Calculated properties

| crystal | space group | functional | net moment per formula unit [μB] |
|---|---|---|---|
| Rb₃Mg(PH₂)₂(PO₄) | P1̄ | r²SCAN | 0.00 |